Calculated properties

1. CaAlSiO4(OH) in P212121: r2SCAN meta-GGA refractive index n_a (E ∥ a) 1.716, n_b 1.738, refractive index n_c (E ∥ c) 1.738
2. chalcopyrite-type LiPN2: r2SCAN meta-GGA ordinary refractive index 1.982, refractive index n_c (E ∥ c) 2.028
3. C6H6CaCl2N2O in Pc, No. 7: r2SCAN and r2SCAN+rVV10 n for E ∥ (θ = 65° from z, φ = 0° from x) 1.502, n_b 1.663, n for E ∥ (θ = 25° from z, φ = 180° from x) 1.709
4. Al3ScN4 in Cm, No. 8: r2SCAN meta-GGA n for E ∥ (θ = 48° from z, φ = 180° from x) 2.170, n_b 2.186, n for E ∥ (θ = 42° from z, φ = 0° from x) 2.222
5. GeTe2 in I-42d, No. 122: r2SCAN and r2SCAN+rVV10 ordinary refractive index 3.255, refractive index n_c (E ∥ c) 3.390
6. Al10MgO16 in R3m, No. 160: r2SCAN meta-GGA ordinary refractive index 1.723, refractive index n_c (E ∥ c) 1.711; vs expt.: Al10MgO16 (spinel, Fd-3m): refractive index = 1.729 (at 589 nm, synthetic), refractive index = 1.729 (at 589 nm, synthetic, MgO.5Al2O3)
7. AgB3O5 in Pna21: r2SCAN meta-GGA refractive index n_a (E ∥ a) 1.818, n_b 1.836, refractive index n_c (E ∥ c) 1.773
8. Ba3SrMg2Si4O14 in Cm: r2SCAN meta-GGA n for E ∥ (θ = 88° from z, φ = 0° from x) 1.662, n_b 1.667, n for E ∥ (θ = 2° from z, φ = 180° from x) 1.689
9. Al2Cs2As2O7 in Imm2, No. 44: r2SCAN meta-GGA refractive index n_a (E ∥ a) 1.690, n_b 1.642, refractive index n_c (E ∥ c) 1.679
10. Ba2SrBi2 in Cmc21: r2SCAN and r2SCAN+rVV10 refractive index n_a (E ∥ a) 2.951, n_b 2.921, refractive index n_c (E ∥ c) 2.941
11. CrAl6Sr4O16 in I-4m2, No. 119: r2SCAN meta-GGA ordinary refractive index 1.623, refractive index n_c (E ∥ c) 1.628
12. TaBiO4 in Pnc2, No. 30: r2SCAN meta-GGA refractive index n_a (E ∥ a) 2.464, n_b 2.350, refractive index n_c (E ∥ c) 2.202